[r²SCAN+U] NaDyNiWO6 [P21], at 300 K: upper cut-off frequency enclosing 50% of the integrated spectral thermal conductivity κ(ω) = 49 cm-1, upper cut-off frequency enclosing 90% of the integrated spectral thermal conductivity κ(ω) = 127 cm-1
[r2SCAN] wadeite-type Rb2SnSi3O9, at 600 K: upper cut-off frequency enclosing 50% of the integrated spectral thermal conductivity κ(ω) = 54 cm-1, upper cut-off frequency enclosing 90% of the integrated spectral thermal conductivity κ(ω) = 370 cm-1
[r2SCAN] beta-tin tetraborate, at 600 K: upper cut-off frequency enclosing 50% of the integrated spectral thermal conductivity κ(ω) = 267 cm-1, upper cut-off frequency enclosing 90% of the integrated spectral thermal conductivity κ(ω) = 673 cm-1
[r2SCAN] AgMnSnS4 [Imma, #74], at 600 K: upper cut-off frequency enclosing 50% of the integrated spectral thermal conductivity κ(ω) = 35 cm-1, upper cut-off frequency enclosing 90% of the integrated spectral thermal conductivity κ(ω) = 161 cm-1
[r²SCAN+U] NiPt(BO3)2 [R-3], at 600 K: upper cut-off frequency enclosing 50% of the integrated spectral thermal conductivity κ(ω) = 96 cm-1, upper cut-off frequency enclosing 90% of the integrated spectral thermal conductivity κ(ω) = 184 cm-1
[r2SCAN] Ca5Al2Si2N8 [Pbcn, #60], at 600 K: upper cut-off frequency enclosing 50% of the integrated spectral thermal conductivity κ(ω) = 73 cm-1, upper cut-off frequency enclosing 90% of the integrated spectral thermal conductivity κ(ω) = 378 cm-1
[r²SCAN+U] SrMnIrO6 [P312, #149], at 300 K: upper cut-off frequency enclosing 50% of the integrated spectral thermal conductivity κ(ω) = 69 cm-1, upper cut-off frequency enclosing 90% of the integrated spectral thermal conductivity κ(ω) = 150 cm-1
[r²SCAN+rVV10] FeVSe2 [P-4m2, #115], at 300 K: upper cut-off frequency enclosing 50% of the integrated spectral thermal conductivity κ(ω) = 48 cm-1, upper cut-off frequency enclosing 90% of the integrated spectral thermal conductivity κ(ω) = 117 cm-1
[r2SCAN] Ba3(BO3)P [P63/mmc, #194], at 300 K: upper cut-off frequency enclosing 50% of the integrated spectral thermal conductivity κ(ω) = 38 cm-1, upper cut-off frequency enclosing 90% of the integrated spectral thermal conductivity κ(ω) = 165 cm-1
[r²SCAN+U] Fe3B7O14 [Cc, #9], at 300 K: upper cut-off frequency enclosing 50% of the integrated spectral thermal conductivity κ(ω) = 77 cm-1, upper cut-off frequency enclosing 90% of the integrated spectral thermal conductivity κ(ω) = 173 cm-1
[r²SCAN+rVV10] Rb3Sc2Cl9 [R-3c, #167], at 300 K: upper cut-off frequency enclosing 50% of the integrated spectral thermal conductivity κ(ω) = 33 cm-1, upper cut-off frequency enclosing 90% of the integrated spectral thermal conductivity κ(ω) = 316 cm-1
[r2SCAN] delta-yttrium sulfide, at 300 K: upper cut-off frequency enclosing 50% of the integrated spectral thermal conductivity κ(ω) = 46 cm-1, upper cut-off frequency enclosing 90% of the integrated spectral thermal conductivity κ(ω) = 120 cm-1
[r2SCAN] weberite-type Nd3NbO7 [Pnma, #62], at 300 K: upper cut-off frequency enclosing 50% of the integrated spectral thermal conductivity κ(ω) = 53 cm-1, upper cut-off frequency enclosing 90% of the integrated spectral thermal conductivity κ(ω) = 205 cm-1
[r2SCAN] marcasite-type osmium ditelluride, at 300 K: upper cut-off frequency enclosing 50% of the integrated spectral thermal conductivity κ(ω) = 83 cm-1, upper cut-off frequency enclosing 90% of the integrated spectral thermal conductivity κ(ω) = 143 cm-1
[r2SCAN] Mg2CrN3 [Cmc21, #36], at 300 K: upper cut-off frequency enclosing 50% of the integrated spectral thermal conductivity κ(ω) = 99 cm-1, upper cut-off frequency enclosing 90% of the integrated spectral thermal conductivity κ(ω) = 241 cm-1
[r²SCAN+U] MgMnTeO6 [P-31c, #163], at 600 K: upper cut-off frequency enclosing 50% of the integrated spectral thermal conductivity κ(ω) = 95 cm-1, upper cut-off frequency enclosing 90% of the integrated spectral thermal conductivity κ(ω) = 196 cm-1
[r2SCAN] stannite copper cadmium germanium sulfide, at 300 K: upper cut-off frequency enclosing 50% of the integrated spectral thermal conductivity κ(ω) = 37 cm-1, upper cut-off frequency enclosing 90% of the integrated spectral thermal conductivity κ(ω) = 66 cm-1
[r²SCAN+rVV10] BaAu2GeSe3S [P1, #1], at 300 K: upper cut-off frequency enclosing 50% of the integrated spectral thermal conductivity κ(ω) = 23 cm-1, upper cut-off frequency enclosing 90% of the integrated spectral thermal conductivity κ(ω) = 63 cm-1
[r2SCAN] C15 NbCo2 [Fd-3m, #227], at 300 K: upper cut-off frequency enclosing 50% of the integrated spectral thermal conductivity κ(ω) = 119 cm-1, upper cut-off frequency enclosing 90% of the integrated spectral thermal conductivity κ(ω) = 218 cm-1
[r²SCAN+U] Sr4Mn3O10 [Cmce, #64], at 300 K: upper cut-off frequency enclosing 50% of the integrated spectral thermal conductivity κ(ω) = 73 cm-1, upper cut-off frequency enclosing 90% of the integrated spectral thermal conductivity κ(ω) = 420 cm-1
[r²SCAN+U] chromium(II) orthosilicate [Fddd, #70], at 300 K: upper cut-off frequency enclosing 50% of the integrated spectral thermal conductivity κ(ω) = 88 cm-1, upper cut-off frequency enclosing 90% of the integrated spectral thermal conductivity κ(ω) = 208 cm-1
[r2SCAN] Pb2YSbO6 [C2/c, #15], at 300 K: upper cut-off frequency enclosing 50% of the integrated spectral thermal conductivity κ(ω) = 38 cm-1, upper cut-off frequency enclosing 90% of the integrated spectral thermal conductivity κ(ω) = 222 cm-1
[r2SCAN] scandium(III) selenide [R-3, #148], at 600 K: upper cut-off frequency enclosing 50% of the integrated spectral thermal conductivity κ(ω) = 49 cm-1, upper cut-off frequency enclosing 90% of the integrated spectral thermal conductivity κ(ω) = 116 cm-1
[r2SCAN] tantalum pentoxide [Cm, #8], at 600 K: upper cut-off frequency enclosing 50% of the integrated spectral thermal conductivity κ(ω) = 61 cm-1, upper cut-off frequency enclosing 90% of the integrated spectral thermal conductivity κ(ω) = 473 cm-1